YTiFe10 [Pmmm]; DFT (r2SCAN); ΔHf 0.06 eV atom⁻¹
GdFe2AsN [Cmcm]; DFT (r2SCAN); absolute value of the nuclear quadrupole coupling constant of nitrogen 0.374 MHz; maximum nitrogen nuclear quadrupole resonance (NQR) frequency 0.317 MHz
mazorite (barium phosphate), substitutional K impurity at the Ba site (K_Ba), site 6c at 0 0 0.21; r²SCAN with HSE06 band edges (remark: further charges may be stable); (0/−) acceptor level above the valence band 1.30 eV; (0/−) acceptor level below the conduction band 5.70 eV
arsenic pentasulfide [C2/c], electron transport; r²SCAN + spin-orbit coupling; (S²σ/τ)_max at room temperature 19 ×10¹⁰ W/(m K² s); (S²σ/τ)_max at T = 600 K 31 ×10¹⁰ W/(m K² s); (S²σ/τ)_max at T = 900 K 40 ×10¹⁰ W/(m K² s)
V5CoIr4 [P4/mmm]; DFT (r2SCAN); EFG Vzz (Co) 3.96 ×10²¹ V/m²; asymmetry parameter of the electric field gradient at Co 0.00; absolute value of the nuclear quadrupole coupling constant of cobalt 40.2 MHz; maximum cobalt nuclear quadrupole resonance (NQR) frequency 8.61 MHz
Pt2HfSi [Cmcm]; DFT (r2SCAN); computed E_gap 0.00 eV
Be(0001)/HfB2(0001) interface, fit 2; r²SCAN+rVV10; interfacial work of separation 4.26 J m⁻²; shortest interfacial contact distance 2.51 Å; interfacial contact potential 0.583 eV
Cu4S3O [I-42m], at 7.5 GPa; DFT (r2SCAN); relative change in volume ΔV/V0 -7.217 %